Computed values

r2SCAN with spin–orbit coupling gives LiZn4P3 (R-3m) a spin-splitting energy ΔE (VB) of 0.00 meV, a valence-band linear Rashba/Dresselhaus spin-splitting coefficient of 0.00 eV Å, a conduction band spin-splitting energy of 0.00 meV and a linear spin-splitting coefficient of the conduction band of 0.00 eV Å.
In experiments on In2S3 (I41/amd), the band gap is 2.1 eV. DD-r2SCANH with spin-orbit coupling predicts that corundum-type indium sulfide has a calculated energy band gap of 1.79 eV.
r2SCAN gives orthorhombic Fe3RuCoNi2 (Amm2, No. 38) an average volume per atom of 11.8 Å3/atom.
r2SCAN+rVV10 predicts that CuAsF5 (C2/c) has an average volume per atom of 13.0 Å3/atom.
r2SCAN gives tetragonal ZnBeSe2 (I-42d, No. 122) a density of 4.88 g cm⁻³, a decomposition energy (negative if stable) of 10 meV per atom and an atomisation energy per atom of 3.47 eV atom⁻¹.
r2SCAN gives a (210)-oriented surface of tetragonal TaNb4Fe4Si4 (I4/m, No. 87) a work function Φ of 4.18 eV.
r2SCAN predicts that orthorhombic CaAuGa2 (Cmcm, No. 63) has a Ga quadrupolar coupling constant CQ (absolute value) of 12.0 MHz and a highest ν_NQR(Ga) of 6.66 MHz.
r2SCAN gives orthorhombic BaAg2SnS4 (I222, No. 23) a bandgap temperature coefficient dE_g/dT at 300 K of -0.24 meV/K, a zero-point motion correction to the bandgap of -96 meV, a band-gap renormalisation ΔEg at T = 300 K of -135 meV, a change in band gap from 0 to 300 K of -39 meV and a Tr(ε∞)/3 of 6.00.